{"formula": "cubic rubidium magnesium trifluoride", "xc": "r2SCAN", "unit cell volume (5 atoms) [Å³]": 66.60}
{"formula": "tetragonal CsK3", "sg": "P4/mmm", "xc": "PBEsol", "cell volume [Å³]": 310.2, "number of formula units Z": 1}
{"formula": "TbNiAl2", "sg": "Cmcm", "xc": "r2SCAN", "unit-cell volume [Å³]": 284.5, "number of atoms in the cell": 16}
{"formula": "tetragonal GaSc4N5", "sg": "I4/m", "xc": "HSE06", "unit cell volume [Å³]": 220.6, "number of formula units Z": 2}